Computed values

Ba$_{6}$As$_{3}$O (No. 36) by r²SCAN+rVV10 -> elastic constant (C44) 7.7 GPa, elastic constant (C55) 9.0 GPa, elastic constant (C66) 5.1 GPa
SrAg$_{2}$SnSe$_{4}$ (No. 23) by r²SCAN + spin-orbit coupling (remark: The undoped crystal's own electrons and holes change the coefficient by 10 μV/K or more up to 10¹⁸ per cm³ at 300 K, up to 10¹⁹ at 600 K and up to 10¹⁹ at 900 K, and the second set's often at heavier doping and lower temperature too. Those values hang on the gap, and on giving electrons and holes the same relaxation time. r2SCAN usually makes a gap too narrow. HSE06 gives these bands a gap of 0.62 eV) -> undoped conductivity over relaxation time (300 K) 0.019 ×10¹⁸ per Ω m s, undoped conductivity over relaxation time (600 K) 0.34 ×10¹⁸ per Ω m s, undoped conductivity over relaxation time (900 K) 1.1 ×10¹⁸ per Ω m s
A7 P, (0001) in-plane biaxial strain of -3% by MS-B86bl -> theoretical band gap 0.0 eV [experiment: unstrained P (black phosphorus): band gap 0.3 eV (multilayer)]
CaAl2Cl8 (I41/acd) by r²SCAN+rVV10 -> shear modulus 3.0 GPa, Young's modulus 8.4 GPa, Poisson ratio 0.41, density 2.03 g/cm³, hydrostatic bulk modulus 15.5 GPa, universal anisotropy index 1.1
hexagonal Rb$_{3}$Bi, electrons as charge carriers by HSE06 + spin-orbit coupling -> Seebeck coefficient at 300 K (doping 1e+18 per cm³) -51 μV/K, Seebeck coefficient at 300 K (doping 1e+19 per cm³) -55 μV/K
PuOF (No. 129) by r2SCAN meta-GGA -> energy above hull 0.0 meV/atom, cohesive energy 6.15 eV/atom, density 10.25 g/cm³, formation energy with spin-orbit coupling -3.803 eV/atom [experiment: PuOF (tetragonal): density 9.76 g/cm³ (293 K)]
CePt (No. 63) by r2SCAN meta-GGA -> magnetisation 0.26 T, spin polarisation at Fermi level 54 %
Li3Ce2ScSe6 (C2/m) by r2SCAN meta-GGA -> energy above hull 18 meV/atom, cohesive energy 4.54 eV/atom, density 4.73 g/cm³
BaIrZn$_{2}$Ge (No. 123) by r2SCAN meta-GGA -> mean Bader basin volume (Ba) 27.8 Å³, mean Bader basin volume (Ir) 24.3 Å³, mean Bader basin volume (Zn) 19.0 Å³, mean Bader basin volume (Ge) 23.6 Å³
BeSnAsP (No. 24), 600 K by r2SCAN meta-GGA -> lattice thermal conductivity within one 100 nm grain (a) 4.8 W/(m K), lattice thermal conductivity within one 100 nm grain (b) 5.1 W/(m K), lattice thermal conductivity within one 100 nm grain (c) 4.1 W/(m K)
Ba$_{2}$AgAu (No. 26) by r2SCAN meta-GGA -> bulk modulus 29 GPa
CuAuSe$_{2}$S$_{2}$ (No. 11) by HSE06 hybrid DFT -> theoretical band gap 0.7 eV